Simulation summary

crystal; space group; case; functional; remark; result
ZnCuNiSr; R3m; cadmium at the zinc position (Cd_Zn), 1 in 8; vdW-DF2; -; density of states within about 0.4 eV of the Fermi level 0.488 states/eV per atom
Cu15AuAl4; P4/mmm; -; r2SCAN; -; states at the Fermi level 0.32 per eV per atom
TiNiF₆; R-3; at 600 K; r²SCAN+U; -; "cubic forces at classical thermal displacements percent of harmonic 27; four phonon percent of heat carrying phonons scattering 22; tunnelling percent of conductivity 18"
AlTaMn₂; P4/mmm; -; r2SCAN; -; "sizes of spin moments (with spin-orbit coupling, Mn) 2.81 μB; sizes of spin moments (with spin-orbit coupling, Ta) 0.80 μB; net spin moment (with spin-orbit coupling) 4.18 μB per formula unit"
MoVC; P3m1; -; r2SCAN; -; "field gradient Vzz (V) -1.61 ×10²¹ V/m²; field gradient's asymmetry (V) 0.00; quadrupole coupling size (V) 2.02 MHz; highest NQR line (V) 0.432 MHz; field gradient Vzz (Mo) -3.02 ×10²¹ V/m²; field gradient's asymmetry (Mo) 0.00"
AlGa₇S₈; P3m1; -1% uniaxial strain along [11-20]; rVV10; -; lowest optical phonon at the zone centre (negative if imaginary) 15.12 cm⁻¹
ZnNiP4O12; C2/c; at 600 K; r²SCAN+U; -; isochoric heat capacity 3.01 MJ/(m³ K)
Rh3Co5; I-4m2; -; r2SCAN; -; "density of states within about 0.2 eV of the Fermi level 0.828 states/eV per atom; spin polarisation near the Fermi level -52.12 %; largest spin moment on one atom 2.158 μB"
potassium metaphosphate (KPO₃); P2₁/c; chlorine at the oxygen position (Cl_O), site 4e at 0.27 0.55 0.03, in the growth that favours it most; r²SCAN with HSE06 band edges; -; "formation energy with Fermi level at valence band top (charge +1) -2.04 eV; formation energy with Fermi level at valence band top (charge 0) 2.09 eV; formation energy with Fermi level at valence band top (charge -1) 5.86 eV"
Zn₅ScMg₄; P4/mmm; neutral vacancy on the zinc sublattice (V_Zn) (site 2 of 3), 40-atom cell, from the pure elements; PBEsol; -; formation energy 1.07 eV
TiScP₂; R-3m; at 20 GPa; MACE-MPA-0 (machine-learned potential); without LO-TO splitting; highest zone-center phonon 421 cm⁻¹
K2AgSb3O9; Pn-3; Ho on Ag's site, in the growth that favours it most; r²SCAN with HSE06 band edges; further charges may be stable; "formation energy with Fermi level at valence band top (charge +2) -1.35 eV; formation energy with Fermi level at valence band top (charge 0) 4.22 eV"
BaCu₄VO₁₇P₄; P42₁2; -; r²SCAN+U; -; magnetic moment 0.00 μB per atom
OsHg₂Na₂O₆; C2/m; -; r²SCAN shifted to the HSE06 gap; -; "refractive index at 589 nm (along b) 2.10; refractive index at 589 nm (nearly perpendicular to the bc plane) 2.24; refractive index at 589 nm (at 9° from c) 2.74"
Ti4C2AsP; P-6m2; -; r2SCAN; -; "nearest neighbours (Ti–C) 2.17 Å; nearest neighbours (Ti–P) 2.50 Å; nearest neighbours (Ti–As) 2.61 Å"
Al₂ZnGeN₄; I-42m; temperature: 300; r2SCAN; -; lattice thermal conductivity along c at 300 K by the Boltzmann equation in r2SCAN 73.56 W/(m K)
magnesium metasilicate (MgSiO₃); Pbca; nitrogen at the oxygen position (N_O), site 8c at 0.17 0.2 0.72; r²SCAN with HSE06 band edges; further charges may be stable; "zero phonon line (electron capture at charge 0) 3.94 eV; relaxation energy (electron capture at charge 0) 1.39 eV; mean phonon energy (electron capture at charge 0) 90 meV; lower bound on the Huang Rhys factor (electron capture at charge 0) 15.3; classical barrier to nonradiative capture (electron capture at charge 0) 1.17 eV; emission peak if radiative (electron capture at charge 0) 2.55 eV"
AuSr₂; Cmce; -; r2SCAN; -; formation energy -0.55 eV per atom
amorphous yttrium scandium zirconium hafnium oxynitride (Sc/(Y+Sc+Zr+Hf) = 0.21, Zr/(Y+Sc+Zr+Hf) = 0.09, Hf/(Y+Sc+Zr+Hf) = 0.07, N/(N+O) = 0.25); -; -; r²SCAN+rVV10; a learned potential made the glass; "harmonic heat capacity (100 K) 0.182 J/(g K); harmonic heat capacity (150 K) 0.280 J/(g K); harmonic heat capacity (200 K) 0.353 J/(g K); harmonic heat capacity (250 K) 0.404 J/(g K); harmonic heat capacity (300 K) 0.439 J/(g K); harmonic heat capacity (400 K) 0.482 J/(g K)"
CrBON; Pmc2₁; -; r²SCAN + spin-orbit coupling; -; orbital moments (spins along c, Cr) -0.013 μB
Al₄Ni₂Ru₃Nb; Amm2; -; SevenNet-0 (machine-learned potential); -; formation energy -0.66 eV per atom
Ti₃Ge; I-4; -; r2SCAN; -; "rms displacement along one axis at 298 K (Ti) 0.077 Å; rms displacement along one axis at 298 K (Ge) 0.073 Å"
Cu(111)/LaGaO₃(100) stack; -; -; r²SCAN+rVV10 with HSE06 band edges; -; electron barrier 1.81 eV
Rh₃FeZn₂O₈; R-3m; -; r²SCAN+U; -; Curie Weiss temperature -40 K